Computed values

MgCaSe2 (space group #123) by DFT (LDA) → unit cell volume (4 atoms) 88.97 Å³
NiAs-type IrSb by r2SCAN+rVV10 → unit-cell volume (Z = 2) 77.40 Å³, volume per atom 19.35 Å³
Ca3Ni4Ge4 (space group Immm) by DFT (r2SCAN) → unit cell volume (22 atoms) 397.1 Å³, volume per atom 18.05 Å³
BeV3 (space group #223) by DFT-PBE → cell volume 98.08 Å³, number of atoms in the cell 8
Ru2Cu3 (space group R-3m) by DFT (r2SCAN) → unit cell volume (hexagonal axes, 15 atoms) 188.9 Å³
HgCa2Sb (space group #225) by DFT (LDA) → conventional cell volume 404.3 Å³, number of formula units Z 4, volume per atom 25.27 Å³
MoVS4 (space group #187) by PBE+D3(BJ) → unit cell volume 101.3 Å³, number of formula units Z 1
MoGaYO6 (space group #33) by r2SCAN+rVV10 → volume of the unit cell 405.4 Å³, number of formula units Z 4, volume per atom 11.26 Å³
inverse spinel zinc orthostannate (space group #74) by DFT (r2SCAN) → volume of the conventional unit cell 324.2 Å³, number of formula units Z 4, volume per atom 11.58 Å³
ReFeB (space group Pnma) by DFT-PBE → unit cell volume (12 atoms) 120.2 Å³
matlockite-type BaClF (space group P4/nmm) by BLYP → volume of the conventional unit cell 150.8 Å³, number of atoms in the cell 6
ZnGaN2 (space group P-4m2) by hybrid DFT (HSE06) → cell volume 46.73 Å³, number of atoms in the cell 4
FeNi (space group Pm-3m) by EAM (force field) → conventional cell volume 23.13 Å³, number of atoms in the cell 2
Pt4VMnNb2 (space group #65) by HISS → unit cell volume 247.0 Å³, number of formula units Z 2
GeRu2O5 (space group #36) by DFT (r2SCAN) → cell volume (Z = 16) 1318 Å³
Al3B5P8 (space group #6) by PBE+D3(BJ) → unit cell volume (Z = 1) 234.2 Å³
ThPoO4 (space group P4/mmm) by DFT (r2SCAN) → conventional cell volume (Z = 1) 84.60 Å³
Cu2TlGaS4 (space group I-4) by DFT (LDA) → volume of the unit cell 312.6 Å³, number of formula units Z 2
SbB3N3Br3 (space group #31) by r2SCAN+rVV10 → cell volume 411.8 Å³, number of formula units Z 2, volume per atom 20.59 Å³
Ga2SrB2N (space group #139) by hybrid DFT (HSE06) → unit-cell volume (12 atoms) 162.1 Å³
NiIrSi (space group #216) by DFT-PBE → cell volume V (12 atoms) 171.0 Å³
Zr3Cu2In (space group P4/mmm) by DFT (r2SCAN) → volume of the conventional unit cell 113.1 Å³, number of atoms in the cell 6, volume per atom 18.85 Å³
CuCoW (space group #107) by r2SCAN+rVV10 → unit cell volume (6 atoms) 73.77 Å³
copper(I) vanadate (space group #121) by DFT-PBEsol → unit cell volume (Z = 2) 180.2 Å³